Simulation summary

crystal & space group & functional & result \\
\hline
Mg$_2$Mo$_3$O$_8$ & P6$_3$mc & r2SCAN+U & rms thermal displacement of Mg atoms parallel to c at 298 K 0.066 Å; √⟨u_⊥c²⟩ of Mg at 298 K 0.071 Å; rms thermal displacement of Mo atoms parallel to c at 298 K 0.056 Å; √⟨u_⊥c²⟩ of Mo at 298 K 0.051 Å; rms thermal displacement of O atoms parallel to c at 298 K 0.070 Å; √⟨u_⊥c²⟩ of O at 298 K 0.068 Å \\
CaCO3 & P321 & r²SCAN & rms thermal displacement of Ca atoms parallel to c at 298 K 0.100 Å; √⟨u_⊥c²⟩ of Ca at 298 K 0.103 Å; rms thermal displacement of C atoms parallel to c at 298 K 0.111 Å; √⟨u_⊥c²⟩ of C at 298 K 0.096 Å; rms thermal displacement of O atoms parallel to c at 298 K 0.153 Å; √⟨u_⊥c²⟩ of O at 298 K 0.129 Å \\
Sr$_2$Rh$_5$B$_4$ & Fmmm & r²SCAN & root mean square displacement (RMSD) of B along the crystallographic a axis at 298 K 0.076 Å; rms displacement of B along the b axis at 298 K 0.087 Å; rms thermal displacement of B atoms parallel to c at 298 K 0.071 Å \\
LaSiO$_3$F & P-62c & r²SCAN & rms thermal displacement of La atoms parallel to c at 298 K 0.084 Å; √⟨u_⊥c²⟩ of La at 298 K 0.074 Å; rms thermal displacement of Si atoms parallel to c at 298 K 0.064 Å; √⟨u_⊥c²⟩ of Si at 298 K 0.070 Å; rms thermal displacement of O atoms parallel to c at 298 K 0.094 Å; √⟨u_⊥c²⟩ of O at 298 K 0.095 Å \\
SnSiO$_3$ & P2/c & r²SCAN & root mean square displacement (RMSD) of O along the crystallographic a axis at 298 K 0.110 Å; rms displacement of O along the b axis at 298 K 0.102 Å; rms thermal displacement of O atoms parallel to c at 298 K 0.109 Å \\
AgMg$_2$GaSe$_4$ & I-42m & r2SCAN+rVV10 & rms thermal displacement of Ag atoms parallel to c at 298 K 0.187 Å; √⟨u_⊥c²⟩ of Ag at 298 K 0.164 Å; rms thermal displacement of Mg atoms parallel to c at 298 K 0.131 Å; √⟨u_⊥c²⟩ of Mg at 298 K 0.127 Å; rms thermal displacement of Ga atoms parallel to c at 298 K 0.110 Å; √⟨u_⊥c²⟩ of Ga at 298 K 0.113 Å \\
Li2CaHfF8 & I-4 & r²SCAN & rms thermal displacement of Li atoms parallel to c at 298 K 0.131 Å; √⟨u_⊥c²⟩ of Li at 298 K 0.106 Å; rms thermal displacement of Ca atoms parallel to c at 298 K 0.079 Å; √⟨u_⊥c²⟩ of Ca at 298 K 0.090 Å; rms thermal displacement of Hf atoms parallel to c at 298 K 0.070 Å; √⟨u_⊥c²⟩ of Hf at 298 K 0.077 Å \\
Ho$_2$Cu(SO$_4$)$_2$(TeO$_3$)$_2$ & P-1 & r²SCAN & root mean square displacement (RMSD) of Ho along the crystallographic a axis at 298 K 0.077 Å; rms displacement of Ho along the b axis at 298 K 0.075 Å; rms thermal displacement of Ho atoms parallel to c at 298 K 0.079 Å; root mean square displacement (RMSD) of Cu along the crystallographic a axis at 298 K 0.072 Å; rms displacement of Cu along the b axis at 298 K 0.096 Å; rms thermal displacement of Cu atoms parallel to c at 298 K 0.089 Å \\
Sr2Mn(BO3)2 & C2/m & r2SCAN+U & root mean square displacement (RMSD) of B along the crystallographic a axis at 298 K 0.073 Å; rms displacement of B along the b axis at 298 K 0.072 Å; rms thermal displacement of B atoms parallel to c at 298 K 0.080 Å; root mean square displacement (RMSD) of O along the crystallographic a axis at 298 K 0.084 Å; rms displacement of O along the b axis at 298 K 0.083 Å; rms thermal displacement of O atoms parallel to c at 298 K 0.107 Å \\
Sr$_2$AlVO$_5$ & Ima2 & r2SCAN+U & root mean square displacement (RMSD) of V along the crystallographic a axis at 298 K 0.072 Å; rms displacement of V along the b axis at 298 K 0.057 Å; rms thermal displacement of V atoms parallel to c at 298 K 0.057 Å; root mean square displacement (RMSD) of O along the crystallographic a axis at 298 K 0.082 Å; rms displacement of O along the b axis at 298 K 0.082 Å; rms thermal displacement of O atoms parallel to c at 298 K 0.086 Å \\
Ba$_3$P$_{14}$ & P2$_1$/c & r²SCAN & root mean square displacement (RMSD) of Ba along the crystallographic a axis at 298 K 0.137 Å; rms displacement of Ba along the b axis at 298 K 0.130 Å; rms thermal displacement of Ba atoms parallel to c at 298 K 0.128 Å; root mean square displacement (RMSD) of P along the crystallographic a axis at 298 K 0.131 Å; rms displacement of P along the b axis at 298 K 0.132 Å; rms thermal displacement of P atoms parallel to c at 298 K 0.140 Å \\
Sr$_6$Ge$_5$N$_2$ & Pmmn & r²SCAN & root mean square displacement (RMSD) of Sr along the crystallographic a axis at 298 K 0.093 Å; rms displacement of Sr along the b axis at 298 K 0.096 Å; rms thermal displacement of Sr atoms parallel to c at 298 K 0.095 Å; root mean square displacement (RMSD) of Ge along the crystallographic a axis at 298 K 0.088 Å; rms displacement of Ge along the b axis at 298 K 0.098 Å; rms thermal displacement of Ge atoms parallel to c at 298 K 0.104 Å \\
SrAcAl$_3$O$_7$ & Cmm2 & r²SCAN & root mean square displacement (RMSD) of Ac along the crystallographic a axis at 298 K 0.082 Å; rms displacement of Ac along the b axis at 298 K 0.062 Å; rms thermal displacement of Ac atoms parallel to c at 298 K 0.071 Å; root mean square displacement (RMSD) of O along the crystallographic a axis at 298 K 0.090 Å; rms displacement of O along the b axis at 298 K 0.089 Å; rms thermal displacement of O atoms parallel to c at 298 K 0.081 Å \\
Mg$_5$CdO$_6$ & C2/m & r²SCAN & root mean square displacement (RMSD) of Mg along the crystallographic a axis at 298 K 0.069 Å; rms displacement of Mg along the b axis at 298 K 0.068 Å; rms thermal displacement of Mg atoms parallel to c at 298 K 0.068 Å; root mean square displacement (RMSD) of Cd along the crystallographic a axis at 298 K 0.062 Å; rms displacement of Cd along the b axis at 298 K 0.061 Å; rms thermal displacement of Cd atoms parallel to c at 298 K 0.063 Å \\
ScRhSi$_2$ & Pnma & r²SCAN & root mean square displacement (RMSD) of Si along the crystallographic a axis at 298 K 0.070 Å; rms displacement of Si along the b axis at 298 K 0.071 Å; rms thermal displacement of Si atoms parallel to c at 298 K 0.068 Å \\
HgB4O7 & Pmn21 & r²SCAN & root mean square displacement (RMSD) of O along the crystallographic a axis at 298 K 0.065 Å; rms displacement of O along the b axis at 298 K 0.070 Å; rms thermal displacement of O atoms parallel to c at 298 K 0.066 Å \\
MgCrF$_6$ & R-3 & r2SCAN+U & rms thermal displacement of Mg atoms parallel to c at 298 K 0.086 Å; √⟨u_⊥c²⟩ of Mg at 298 K 0.089 Å; rms thermal displacement of Cr atoms parallel to c at 298 K 0.074 Å; √⟨u_⊥c²⟩ of Cr at 298 K 0.077 Å; rms thermal displacement of F atoms parallel to c at 298 K 0.112 Å; √⟨u_⊥c²⟩ of F at 298 K 0.109 Å \\
ordered Sn$_{0.5}$Si$_{0.5}$F$_3$ & C2/c & r²SCAN & root mean square displacement (RMSD) of F along the crystallographic a axis at 298 K 0.128 Å; rms displacement of F along the b axis at 298 K 0.138 Å; rms thermal displacement of F atoms parallel to c at 298 K 0.137 Å \\
YGeF7 & P21/c & r²SCAN & root mean square displacement (RMSD) of Y along the crystallographic a axis at 298 K 0.067 Å; rms displacement of Y along the b axis at 298 K 0.073 Å; rms thermal displacement of Y atoms parallel to c at 298 K 0.071 Å; root mean square displacement (RMSD) of Ge along the crystallographic a axis at 298 K 0.070 Å; rms displacement of Ge along the b axis at 298 K 0.072 Å; rms thermal displacement of Ge atoms parallel to c at 298 K 0.067 Å \\
BaTeF$_6$ & Fdd2 & r²SCAN & root mean square displacement (RMSD) of F along the crystallographic a axis at 298 K 0.179 Å; rms displacement of F along the b axis at 298 K 0.190 Å; rms thermal displacement of F atoms parallel to c at 298 K 0.162 Å \\
C$_2$H$_3$N & Cmc2$_1$ & r2SCAN+rVV10 & root mean square displacement (RMSD) of N along the crystallographic a axis at 298 K 0.216 Å; rms displacement of N along the b axis at 298 K 0.190 Å; rms thermal displacement of N atoms parallel to c at 298 K 0.195 Å \\
inverse weberite ZnFeF$_5$·2H$_2$O & - & r2SCAN+U & root mean square displacement (RMSD) of Zn along the crystallographic a axis at 298 K 0.089 Å; rms displacement of Zn along the b axis at 298 K 0.099 Å; rms thermal displacement of Zn atoms parallel to c at 298 K 0.104 Å; root mean square displacement (RMSD) of Fe along the crystallographic a axis at 298 K 0.073 Å; rms displacement of Fe along the b axis at 298 K 0.078 Å; rms thermal displacement of Fe atoms parallel to c at 298 K 0.094 Å \\
Ba2MnNbO6 & C2/c & r2SCAN+U & root mean square displacement (RMSD) of Ba along the crystallographic a axis at 298 K 0.073 Å; rms displacement of Ba along the b axis at 298 K 0.075 Å; rms thermal displacement of Ba atoms parallel to c at 298 K 0.074 Å; root mean square displacement (RMSD) of Mn along the crystallographic a axis at 298 K 0.058 Å; rms displacement of Mn along the b axis at 298 K 0.064 Å; rms thermal displacement of Mn atoms parallel to c at 298 K 0.058 Å \\
Li$_3$VO$_4$ & Pnma & r²SCAN & root mean square displacement (RMSD) of O along the crystallographic a axis at 298 K 0.094 Å; rms displacement of O along the b axis at 298 K 0.094 Å; rms thermal displacement of O atoms parallel to c at 298 K 0.101 Å \\
Zn$_2$CrN$_3$ & Cmc2$_1$ & r²SCAN & root mean square displacement (RMSD) of Zn along the crystallographic a axis at 298 K 0.079 Å; rms displacement of Zn along the b axis at 298 K 0.079 Å; rms thermal displacement of Zn atoms parallel to c at 298 K 0.081 Å; root mean square displacement (RMSD) of Cr along the crystallographic a axis at 298 K 0.059 Å; rms displacement of Cr along the b axis at 298 K 0.061 Å; rms thermal displacement of Cr atoms parallel to c at 298 K 0.062 Å \\
AgGa$_3$As$_2$Se$_2$ & P-4m2 & r²SCAN & rms thermal displacement of Ag atoms parallel to c at 298 K 0.146 Å; √⟨u_⊥c²⟩ of Ag at 298 K 0.198 Å; rms thermal displacement of Ga atoms parallel to c at 298 K 0.102 Å; √⟨u_⊥c²⟩ of Ga at 298 K 0.098 Å; rms thermal displacement of As atoms parallel to c at 298 K 0.093 Å; √⟨u_⊥c²⟩ of As at 298 K 0.088 Å \\
SrPdZn & Pnma & r²SCAN & root mean square displacement (RMSD) of Zn along the crystallographic a axis at 298 K 0.121 Å; rms displacement of Zn along the b axis at 298 K 0.107 Å; rms thermal displacement of Zn atoms parallel to c at 298 K 0.111 Å \\
Ba$_4$In$_2$Te$_2$Se$_5$ & P4/mbm & r2SCAN+rVV10 & rms thermal displacement of Se atoms parallel to c at 298 K 0.113 Å; √⟨u_⊥c²⟩ of Se at 298 K 0.117 Å \\
Hf$_5$Ge$_4$ & Pnma & r²SCAN & root mean square displacement (RMSD) of Hf along the crystallographic a axis at 298 K 0.068 Å; rms displacement of Hf along the b axis at 298 K 0.065 Å; rms thermal displacement of Hf atoms parallel to c at 298 K 0.065 Å; root mean square displacement (RMSD) of Ge along the crystallographic a axis at 298 K 0.071 Å; rms displacement of Ge along the b axis at 298 K 0.069 Å; rms thermal displacement of Ge atoms parallel to c at 298 K 0.069 Å \\
LaMnN$_2$ & Pmmn & r²SCAN & root mean square displacement (RMSD) of La along the crystallographic a axis at 298 K 0.064 Å; rms displacement of La along the b axis at 298 K 0.067 Å; rms thermal displacement of La atoms parallel to c at 298 K 0.063 Å; root mean square displacement (RMSD) of Mn along the crystallographic a axis at 298 K 0.076 Å; rms displacement of Mn along the b axis at 298 K 0.053 Å; rms thermal displacement of Mn atoms parallel to c at 298 K 0.063 Å \\
Sr$_2$Ga$_2$SiO$_7$ & P2$_1$ & r²SCAN & root mean square displacement (RMSD) of Sr along the crystallographic a axis at 298 K 0.084 Å; rms displacement of Sr along the b axis at 298 K 0.089 Å; rms thermal displacement of Sr atoms parallel to c at 298 K 0.091 Å; root mean square displacement (RMSD) of Ga along the crystallographic a axis at 298 K 0.076 Å; rms displacement of Ga along the b axis at 298 K 0.072 Å; rms thermal displacement of Ga atoms parallel to c at 298 K 0.071 Å \\
KTbGeS4 & P21 & r2SCAN+rVV10 & root mean square displacement (RMSD) of Ge along the crystallographic a axis at 298 K 0.092 Å; rms displacement of Ge along the b axis at 298 K 0.101 Å; rms thermal displacement of Ge atoms parallel to c at 298 K 0.107 Å; root mean square displacement (RMSD) of S along the crystallographic a axis at 298 K 0.108 Å; rms displacement of S along the b axis at 298 K 0.121 Å; rms thermal displacement of S atoms parallel to c at 298 K 0.114 Å \\